Calculated properties

HfTiAl6 (P4/mmm, #123); r2SCAN; hull distance 34 meV per atom; E_coh 4.48 eV per atom; DOS at E_F 0.47 per eV per atom; bare linear specific-heat coefficient γ_b 8.80 mJ/(mol K²); calculated density 5.00 g/cc; spin-orbit-corrected formation energy per atom -0.405 eV per atom
CaY5In4 (P4/mmm, #123); r2SCAN; hull distance 119 meV per atom; E_coh 3.69 eV per atom; DOS at E_F 0.52 per eV per atom; bare linear specific-heat coefficient γ_b 12.2 mJ/(mol K²); calculated density 5.45 g/cc
Mn3Fe (Pmm2); r2SCAN; hull distance 102 meV per atom; E_coh 3.49 eV per atom; DOS at E_F 0.61 per eV per atom; bare linear specific-heat coefficient γ_b 5.76 mJ/(mol K²); calculated density 6.61 g/cc
TaRuBe (P-62m, #189); r2SCAN; hull distance 0.0 meV per atom; E_coh 6.56 eV per atom; DOS at E_F 0.19 per eV per atom; bare linear specific-heat coefficient γ_b 1.35 mJ/(mol K²); calculated density 12.49 g/cc; spin-orbit-corrected formation energy per atom -0.551 eV per atom